Calculated properties

With r2SCAN+rVV10, we obtain for a (011) slab of Ca4Al2Ge2O10(O2) in P1 a surface formation energy of 1.08 J/m².